First-principles data

SrAgF4 [C2/m] by r²SCAN and HSE06 → highest polar LO phonon frequency 484 cm-1